[r2SCAN] Cu3Ni [Pm-3m], silicon dissolved at low concentration (remark: it replaces Cu): solution energy at the solubility limit = 0.23 eV, relaxation volume ΔV_rel = 0.1 Å³ per solute atom
[r2SCAN] 3R-calcium disilicide, phosphorus dissolved at low concentration (remark: it replaces Si): solution energy at the solubility limit = 1.21 eV, relaxation volume ΔV_rel = -5.8 Å³ per solute atom, strongest solute–vacancy binding energy among neighboring sites = 1.11 eV
[r2SCAN+rVV10] stannite SnHgCu2Te4, germanium dissolved at low concentration (remark: it replaces Sn): solution energy at the solubility limit = 0.09 eV, relaxation volume ΔV_rel = -12.5 Å³ per solute atom
[r2SCAN+rVV10] laitakarite (Bi4Se3) [R-3m], manganese dissolved at low concentration (remark: it replaces Bi): solution energy at the solubility limit = 0.37 eV, relaxation volume ΔV_rel = -14.8 Å³ per solute atom, impurity magnetic moment = 4.5 μB
[r2SCAN] ε-Al8Fe5, silicon dissolved at low concentration (remark: it replaces Al): solution energy at the solubility limit = 0.23 eV, relaxation volume ΔV_rel = -2.7 Å³ per solute atom
[r2SCAN] B27-titanium monoboride, aluminum dissolved at low concentration (remark: it replaces B): solution energy at the solubility limit = 2.01 eV, relaxation volume ΔV_rel = 11.2 Å³ per solute atom
[r2SCAN] beta-brass (CuZn) [Pm-3m], dilute S solute (remark: it replaces Zn): solution energy at the solubility limit = 2.87 eV, relaxation volume ΔV_rel = 3.7 Å³ per solute atom
[r2SCAN] Mo9Se11 [P6_3/m], copper dissolved at low concentration (remark: it replaces Mo): solution energy at the solubility limit = 1.18 eV, relaxation volume ΔV_rel = -0.7 Å³ per solute atom
[r2SCAN] W2N (ditungsten nitride) [P6_3/mmc], cobalt dissolved at low concentration (remark: it replaces W): solution energy at the solubility limit = 0.46 eV, relaxation volume ΔV_rel = -3.4 Å³ per solute atom, impurity magnetic moment = 1.4 μB